AM05 predicts that PtCuAl3 [P3m1] has a conventional cell volume of 76.55 Å³, a number of formula units Z of 1 and a volume per atom of 15.31 Å³. r2SCAN0 predicts that Pb<sub>7</sub>SnSe<sub>8</sub> [Fm-3m] has a unit cell volume of 1852 Å³ and a number of atoms in the cell of 64. r2SCAN meta-GGA predicts that ScRhCuAl [F-43m] has a unit cell volume of 237.8 Å³, a number of atoms in the cell of 16 and a volume per atom of 14.86 Å³. PET-MAD-S 1.6 (machine-learned potential) gives Zn<sub>5</sub>S<sub>2</sub>Se<sub>3</sub> [Imm2] a unit-cell volume (20 atoms) of 428.6 Å³.